Simulation summary

crystal & symmetry & method & result \\
\hline
ordered Sr0.5Ca0.5OHBr & P3m1 & r²SCAN & E above hull 12 meV atom⁻¹; cohesive energy 4.29 eV per atom; density 3.57 g/cm3 \\
CsRbGeCl4 & I4mm & r²SCAN+rVV10 shifted to the HSE06 gap & long-wavelength index of refraction 1.98; clamped-ion dielectric permittivity ε(∞) 3.94; refractive index n (λ = 589 nm) 2.39; long-wavelength refractive-index anisotropy 0.227; birefringence at 589 nm 0.723; direct optical absorption onset E_onset at 1 μm⁻¹ 2.15 eV \\
Ta2Si & Pnma & r²SCAN & elastic constant C11 390 GPa; elastic constant C12 188 GPa; elastic constant C13 107 GPa; elastic constant C22 309 GPa; elastic constant C23 144 GPa; elastic constant C33 411 GPa \\
Zr2Pd9Ag & P4/mmm & r²SCAN & N_4d(E_F) of Zr in states/(eV·Zr atom) 0.25; N_4d(E_F) of Pd in states/(eV·Pd atom) 0.31; N_4d(E_F) of Ag in states/(eV·Ag atom) 0.093 \\
Ca5N2S2 & C2/m & r²SCAN & 1D u_rms(Ca) at 0 K 0.051 Å; 1D u_rms(N) at 0 K 0.062 Å; 1D u_rms(S) at 0 K 0.053 Å \\
ordered Hg0.5Cd0.5I2 & P-4m2 & r²SCAN+rVV10 shifted to the HSE06 gap & computed absorption onset relative to the band gap 0.04 eV; direct optical absorption onset E_onset at 10 μm⁻¹ 3.37 eV; α_direct at λ = 589 nm 0.00 per μm; ideal PCE at 0.5 μm absorber thickness (direct transitions only) 11.5 % \\
Cs4AsSe4 & P-1 & r²SCAN+rVV10 & average volume per atom 39 Å3/atom \\
Zn3Co2Al4O12 & C2/m & r²SCAN+U & minimum aluminum–oxygen bond distance d_min 1.90 Å; minimum cobalt–oxygen bond distance d_min 1.92 Å; minimum zinc–oxygen bond distance d_min 1.93 Å \\